First-principles data

We ran PBE+D3(BJ) on HfPtSSe3 (Cm, monoclinic) and found that its cell volume is 261.0 Å³ and its number of atoms in the cell is 12.
When ordered Sr0.25Ca0.75RhSn (I4mm, tetragonal) is calculated with HISS, the conventional cell volume (24 atoms) is 570.6 Å³.
When ThCr2Si2-type BaFe2As2 is calculated with PET-OMat-S (machine-learned potential), the unit cell volume is 201.3 Å³, the number of formula units Z is 2 and the volume per atom is 20.13 Å³.
When Sc2FeIn (P4/mmm, tetragonal) is calculated with DFT-LDA, the unit cell volume (4 atoms) is 69.40 Å³ and the volume per atom is 17.35 Å³.
We ran r²SCAN on Ba3NpHf2O9 (P-3m1) and found that its unit cell volume (Z = 1) is 232.2 Å³.
We ran r2SCAN+rVV10 on Bi4MnFe3O12 (P1, triclinic) and found that its unit cell volume (Z = 1) is 245.0 Å³ and its volume per atom is 12.25 Å³.
When PdSi2 (Fm-3m, cubic) is calculated with PET-MAD-S 1.6 (machine-learned potential), the volume of the conventional unit cell (Z = 4) is 191.7 Å³.
When Sr2MoWO6 (P-1, triclinic) is calculated with HSE, the volume of the unit cell is 124.7 Å³, the number of formula units Z is 1 and the volume per atom is 12.47 Å³.
When Ta2VCN2 (Amm2, orthorhombic) is calculated with DFT-LDA, the unit cell volume (Z = 2) is 129.1 Å³ and the volume per atom is 10.76 Å³.
When ZnGa2Ge3Te2 (C2, monoclinic) is calculated with r²SCAN, the unit cell volume (16 atoms) is 421.6 Å³.
We ran SevenNet-0 (machine-learned potential) on Ru2IrCo4 (Cm) and found that its volume of the conventional unit cell (Z = 2) is 176.3 Å³ and its volume per atom is 12.59 Å³.
We ran r²SCAN on Nb4CoP (P4/mcc) and found that its unit cell volume is 187.3 Å³, its number of formula units Z is 2 and its volume per atom is 15.61 Å³.
We ran r²SCAN on HfTi2InC (P4/mmm) and found that its unit cell volume (5 atoms) is 81.08 Å³ and its volume per atom is 16.22 Å³.
We ran r2SCAN+rVV10 on HfTeSe2 (P21/m, monoclinic) and found that its cell volume V is 202.2 Å³, its number of formula units Z is 2 and its volume per atom is 25.28 Å³.
We ran r²SCAN on AuSn (Pnma) and found that its conventional cell volume (8 atoms) is 176.0 Å³.
When Sc6Ru4Ir (Imm2, orthorhombic) is calculated with r²SCAN, the unit cell volume is 389.3 Å³ and the number of formula units Z is 2.
When orthorhombic GeS (Pnma, orthorhombic) is calculated with r²SCAN, the cell volume (Z = 4) is 176.9 Å³.
We ran EAM (force field) on CoCuAl3 (P3m1, trigonal) and found that its unit cell volume is 78.67 Å³ and its number of atoms in the cell is 5.
When Sr2Pt2In (Immm) is calculated with PET-OMat-S (machine-learned potential), the volume of the conventional unit cell (10 atoms) is 258.0 Å³.
We ran HSE on Ba2CuO3 (Immm, orthorhombic) and found that its cell volume V (12 atoms) is 203.8 Å³.
When Ag2MgF4 (I4/mmm, tetragonal) is calculated with rev-vdW-DF2, the cell volume is 189.0 Å³ and the number of atoms in the cell is 14.
When CuSnAl (Fmmm) is calculated with GGA-PBE, the volume of the unit cell is 437.2 Å³, the number of atoms in the cell is 24 and the volume per atom is 18.21 Å³.
We ran optB86b-vdW on Ca2Ga2O2Se3 (P-3m1, trigonal) and found that its cell volume V (Z = 1) is 188.3 Å³ and its volume per atom is 20.92 Å³.
When MnFe2Sn2O7(OH)3 (Pmn21, orthorhombic) is calculated with r²SCAN, the volume of the unit cell is 344.2 Å³ and the number of formula units Z is 2.
When Sn (Fm-3m) is calculated with PW91, the volume of the conventional unit cell is 112.5 Å³ and the number of atoms in the cell is 4.
When Mn2CoAl (F-43m, cubic) is calculated with r2SCAN+rVV10, the unit-cell volume is 204.5 Å³ and the number of atoms in the cell is 16.
When Ba2CuAgO8 (P1) is calculated with HSE, the volume of the unit cell (12 atoms) is 183.6 Å³.
We ran GGA-PBE on wurtzite AlSb and found that its unit-cell volume (4 atoms) is 121.0 Å³.
When Pt4Si3Ge5 (P-43m, cubic) is calculated with rMS-RPBEl, the conventional cell volume is 208.2 Å³ and the number of formula units Z is 1.
When Sr2MgSb2 (Cmc21, orthorhombic) is calculated with GGA-PBEsol, the unit cell volume is 660.5 Å³ and the number of formula units Z is 4.
We ran rVV10 on HfSe2I2 (C2/m, monoclinic) and found that its unit-cell volume is 651.1 Å³ and its number of atoms in the cell is 20.
We ran r²SCAN on Nb3Ga (Pm-3m, cubic) and found that its volume of the unit cell (Z = 1) is 68.55 Å³ and its volume per atom is 17.14 Å³.